Computed values

DFT-r2SCAN run on Sr6Mg3Zn (P21/m) finished: partial DOS of Sr 4d states at EF per eV and Sr atom = 1.03, partial DOS of Zn 3d states at EF per eV and Zn atom = 0.006
DFT-r2SCAN run on Rb6HgO4 (P63mc) finished: first-neighbor distance r(Hg–O) = 2.27 Å, first-neighbor distance r(Rb–O) = 2.78 Å
r2SCAN+U run on Na2TiCl4 (sodium titanium chloride) (Pbam), at T = 300 K finished: κL ∥ a (within one 100 nm grain) = 0.90 W/(m K), intragrain lattice thermal conductivity along b for a grain size of 100 nm = 0.83 W/(m K), phonon thermal conductivity in the c direction inside one 100 nm grain = 1.6 W/(m K)
DFT-r2SCAN run on AlInSeS2 (Cc) finished: B0 = 26 GPa
DFT-PBEsol run on Fe2CoAlC (iron cobalt aluminum carbide) (P4/mmm), at 1.5 GPa finished: V/N = 10.1 Å³/atom
r2SCAN+rVV10 with HSE06 band edges run on zinc selenide (110)/lanthanum gallate (100) stack finished: valence-band edge of ZnSe above that of LaGaO3 = 2.71 eV, conduction-band edge of ZnSe above that of LaGaO3 = -0.453 eV
r2SCAN+rVV10 run on CaGa4O7 (20-1)/BaAgP (0001) junction finished: shortest interatomic distance across the interface = 2.30 Å
DFT-r2SCAN run on Fe3Ni3Rh2 (Pmmm) finished: minimum Ni–Ni interatomic distance = 2.52 Å, first-neighbor distance r(Fe–Rh) = 2.54 Å, first-neighbor distance r(Fe–Ni) = 2.55 Å
DFT-r2SCAN run on intermetallic Ti2GaAl2 (P4/m) finished: volume-normalised absorption cross-section of a small spherical particle in water over 400–700 nm = 15 μm²/μm³, volume-normalised absorption cross-section of a small spherical particle in water over 700–1350 nm = 5.2 μm²/μm³
DFT-r2SCAN run on SrPd3B (strontium palladium boride) (I4mm) finished: D(EF) = 0.35 per eV per atom
r2SCAN+rVV10 run on potassium arsenide (0001)/gallium arsenide (110) junction finished: work of separation W_sep = 0.349 J/m^2, shortest interatomic distance across the interface = 3.16 Å, dipole potential step across the interface = -1.86 eV
DFT-r2SCAN run on SrRh2SnSb (strontium rhodium tin antimonide) (P4/nmm) finished: ε″ (interband, 0.5 eV) = 41, ε″ (interband, 0.75 eV) = 41, ε″ (interband, 1 eV) = 39, ε″ (interband, 1.25 eV) = 27, ε″ (interband, 1.5 eV) = 21, ε″ (interband, 2 eV) = 11
DFT-HSE06 run on Fe2SnCl6 (iron tin chloride) (C2/m) finished: theoretical energy band gap = 3.27 eV
DFT-r2SCAN run on alpha-PbO2-type GeO2 (Pbcn) finished: energy above the hull (EAH) = 36 meV atom⁻¹, cohesion energy = 4.97 eV/atom, ρ_calc = 6.35 g/cm³; vs expt.: GeO2 (phase not stated): cohesive energy 340.9 kcal/mol; GeO2 (α): density 6.239 g/cm³
DFT-r2SCAN run on intermetallic MoCoNi2 (I-4m2) finished: ε″ (interband, 0.5 eV) = 53, ε″ (interband, 0.75 eV) = 53, ε″ (interband, 1 eV) = 49, ε″ (interband, 1.25 eV) = 45, ε″ (interband, 1.5 eV) = 44, ε″ (interband, 2 eV) = 42
DFT-r2SCAN run on AgSbSe2 (R-3m) finished: main component Vzz of the EFG tensor at Se = 0.35 ×10²¹ V/m², selenium electric field gradient (EFG) asymmetry parameter = 0.00